tin(IV) oxide [P-3m1] by r²SCAN+D3(BJ) => unit cell volume (Z = 1) 39.61 Å³